DFT results

PBEsol+D3 gives C14H20CuF12N2O2 in No. 13 (at 1.5 GPa) a maximum local spin moment of 0.539 μB.
vdW-DF-cx+U gives CdMnS2 in No. 8 a maximum local spin moment of 4.550 μB.
LDA+U predicts that MgVO3 in Cmcm has a maximum local spin moment of 1.028 μB.
hybrid DFT (HSE06) predicts that BaLuCuFeO5 in No. 99 (remark: not the ground state) has a maximum local spin moment of 4.141 μB.